Calculated properties

When HfTiIr₆ (space group P4/mmm) is calculated with r2SCAN, the volume of the conventional unit cell is 118.4 Å³ and the number of formula units Z is 1.

We ran r2SCAN on Yb₂FeP₂ (space group Cmc2₁) and found that its unit cell volume (20 atoms) is 401.2 Å³.